DFT results

Cs (Fm-3m) was studied in DFT (r2SCAN), where its C11 equals 1.9 GPa, its C12 equals 1.7 GPa and its C44 equals 1.2 GPa.
V_Y^{×} in MgZn2-type YRu2 (Y-rich chemical potentials) was studied in DFT (r2SCAN), where its formation energy equals 3.5 eV.
Sr3Au4In (No. 71) was studied in DFT (r2SCAN), where its reflectance at 450 nm equals 47 %, its reflectance at 550 nm equals 45 %, its reflectance at 633 nm equals 52 % and its reflectance at 650 nm equals 55 %.
K2(O2)Cl (No. 139) was studied in hybrid DFT (HSE06), where its theoretical E_gap equals 2.5 eV.